Computed values

r2SCAN meta-GGA predicts that Rb3Ba2CeO6 [C2/m] has a Curie temperature of 74 K, a mean-field ordering temperature of 106 K, a Curie–Weiss temperature of 106 K and a spin-wave bandwidth of 610 meV.
r2SCAN meta-GGA gives BaPtOsO6 [P312] a Curie temperature of 56 K, a mean-field ordering temperature of 74 K, a Curie–Weiss temperature of 74 K and a spin-wave bandwidth of 30 meV.
r2SCAN meta-GGA gives Ti8TaNb2 [C2/m] a Curie temperature of 280 K, a mean-field ordering temperature of 445 K, a Curie–Weiss temperature of 82 K and a spin-wave bandwidth of 290 meV.
r2SCAN+U gives CrPO₄·H₂O [No. 15] a Curie temperature of 15 K, a mean-field ordering temperature of 24 K, a Curie–Weiss temperature of 24 K, a spin-wave bandwidth of 8.6 meV, a spin-wave exchange stiffness D of 11 meV Å² and an exchange stiffness A of 0.16 pJ/m.
r2SCAN meta-GGA gives CrYS₃ [No. 62] a Curie temperature of 26 K, a mean-field ordering temperature of 40 K, a Curie–Weiss temperature of 40 K, a spin-wave bandwidth of 11 meV, a spin-wave exchange stiffness D of 29 meV Å² and an exchange stiffness A of 0.37 pJ/m.
r2SCAN meta-GGA predicts that nickel(III) phosphate (NiPO₄) [No. 63] has a Curie temperature of 95 K, a mean-field ordering temperature of 147 K, a Curie–Weiss temperature of 147 K and a spin-wave bandwidth of 74 meV.